YTlSeTe in P-6m2 by HSE06 -> volume of the unit cell (Z = 2) 255.0 Å³, volume per atom 31.87 Å³
CuHg2GaSeS3 in P1 by PET-OMAD-S (machine-learned potential) -> volume of the unit cell (Z = 1) 178.1 Å³, volume per atom 22.26 Å³
kieserite-type MgSeO4·H2O by r²SCAN -> volume of the unit cell (Z = 4) 386.3 Å³, volume per atom 10.73 Å³
intermetallic Co4Ti3Ni in Im-3m by r²SCAN+rVV10 -> volume of the unit cell 196.1 Å³, number of formula units Z 2